Computed values

orthorhombic InGa$_{2}$N$_{2}$As (space group Imm2), -0.75% biaxial strain parallel to (001); r2SCAN; lowest q = 0 optical phonon frequency ν$_{opt}$ (minus sign if imaginary): 68.21 cm⁻¹
rhombohedral Sc$_{4}$Au$_{3}$In (space group R$\bar{3}$m); PET-OMat-S (machine-learned potential); lowest q = 0 optical phonon frequency ν$_{opt}$ (minus sign if imaginary): 22.70 cm⁻¹
orthorhombic TiNb$_{2}$Mo$_{3}$ (space group Cmm2), +2.4% biaxial strain parallel to (100); MACE-MPA-0 (machine-learned potential); lowest q = 0 optical phonon frequency ν$_{opt}$ (minus sign if imaginary): 53.39 cm⁻¹
cubic LiCa$_{4}$Ga$_{3}$N$_{6}$ (space group Im$\bar{3}$m); r2SCAN; lowest q = 0 optical phonon frequency ν$_{opt}$ (minus sign if imaginary): -137.1 cm⁻¹
Cs2SrH4 (space group I4/mmm); r2SCAN; lowest q = 0 optical phonon frequency ν$_{opt}$ (minus sign if imaginary): 42.34 cm⁻¹
MoTaGe2Si2 (space group Amm2); PBEsol; lowest q = 0 optical phonon frequency ν$_{opt}$ (minus sign if imaginary): 129.4 cm⁻¹; electron-phonon coupling parameter: 0.230; average distance an electron travels between collisions at 300 K: 11.91 nm
L12-ordered CoPt$_{3}$; HSE06; lowest q = 0 optical phonon frequency ν$_{opt}$ (minus sign if imaginary): 115.0 cm⁻¹
Al3 Ga1 In1 N5 (space group R3m); PET-MAD-S 1.6 (machine-learned potential); lowest q = 0 optical phonon frequency ν$_{opt}$ (minus sign if imaginary): 75.79 cm⁻¹
rhombohedral BiSb$_{3}$ (space group R$\bar{3}$m); HSE06; lowest q = 0 optical phonon frequency ν$_{opt}$ (minus sign if imaginary): 38.53 cm⁻¹
tetragonal TiMo$_{2}$SiN$_{2}$ (space group P4mm); PET-OMat-S (machine-learned potential); lowest q = 0 optical phonon frequency ν$_{opt}$ (minus sign if imaginary): -42.73 cm⁻¹
TaTi2N3 (space group R32); PBEsol; lowest q = 0 optical phonon frequency ν$_{opt}$ (minus sign if imaginary): 241.5 cm⁻¹; 300 K lattice-scattering resistivity in the basal plane: 24.77 μΩ cm; phonon-induced electrical resistivity in the c direction at 300 K: 43.61 μΩ cm; electron-phonon coupling parameter: 0.550; average distance an electron travels between collisions at 300 K: 3.282 nm
CaZn2Al (space group R-3m); PET-OMAD-S (machine-learned potential); lowest q = 0 optical phonon frequency ν$_{opt}$ (minus sign if imaginary): 126.0 cm⁻¹
orthorhombic FePt$_{2}$ (space group Immm); PBEsol; lowest q = 0 optical phonon frequency ν$_{opt}$ (minus sign if imaginary): 103.5 cm⁻¹
rhombohedral BaB$_{2}$HfO$_{6}$ (space group R$\bar{3}$); MACE-MPA-0+D3(BJ) (machine-learned potential); lowest q = 0 optical phonon frequency ν$_{opt}$ (minus sign if imaginary): 74.02 cm⁻¹
MgHfPtZn (space group F-43m), +1.5% biaxial strain in the (001) plane, other dimensions held; PBEsol; lowest q = 0 optical phonon frequency ν$_{opt}$ (minus sign if imaginary): 87.49 cm⁻¹
orthorhombic VWRhPt (space group Pmmm), shear strain of +3% between the [100] and [001] directions; PET-OMat-S (machine-learned potential); lowest q = 0 optical phonon frequency ν$_{opt}$ (minus sign if imaginary): 86.61 cm⁻¹
trigonal Rb$_{2}$KAt$_{3}$ (space group P$\bar{3}$m1); PBEsol; lowest q = 0 optical phonon frequency ν$_{opt}$ (minus sign if imaginary): 31.25 cm⁻¹; orientationally averaged electronic relative permittivity ε$_{r}$,∞: 3.229; polarization-averaged long-wavelength refractive index: 1.797; birefringence (n$_{e}$ − n$_{o}$): 0.002
trigonal NaSrScF$_{6}$ (space group P312); optB88-vdW; lowest q = 0 optical phonon frequency ν$_{opt}$ (minus sign if imaginary): 58.34 cm⁻¹
rhombohedral Mg$_{3}$Ga$_{2}$O$_{6}$ (space group R3m); PBEsol; lowest q = 0 optical phonon frequency ν$_{opt}$ (minus sign if imaginary): 62.11 cm⁻¹; orientationally averaged electronic relative permittivity ε$_{r}$,∞: 3.652; polarization-averaged long-wavelength refractive index: 1.911; birefringence (n$_{e}$ − n$_{o}$): -0.061
cubic Li$_{3}$PSe$_{4}$ (lithium tetraselenophosphate) (space group P$\bar{4}$3m); LDA; lowest q = 0 optical phonon frequency ν$_{opt}$ (minus sign if imaginary): 47.25 cm⁻¹; orientationally averaged electronic relative permittivity ε$_{r}$,∞: 3.427; polarization-averaged long-wavelength refractive index: 1.851; birefringence (n$_{e}$ − n$_{o}$): 0.000
WMoO6 (space group R3m); HSE06; lowest q = 0 optical phonon frequency ν$_{opt}$ (minus sign if imaginary): 27.63 cm⁻¹
monoclinic AgSbO$_{2}$ (space group C2/c); r²SCAN+D4; lowest q = 0 optical phonon frequency ν$_{opt}$ (minus sign if imaginary): 25.81 cm⁻¹; orientationally averaged electronic relative permittivity ε$_{r}$,∞: 5.736; polarization-averaged long-wavelength refractive index: 2.395
rhombohedral Pb$_{3}$HgSe$_{2}$Te$_{2}$ (space group R3m); LDA; lowest q = 0 optical phonon frequency ν$_{opt}$ (minus sign if imaginary): 39.14 cm⁻¹
CrB-type yttrium monosilicide, +3% biaxial strain in (100), no Poisson relaxation; PBEsol; lowest q = 0 optical phonon frequency ν$_{opt}$ (minus sign if imaginary): 142.3 cm⁻¹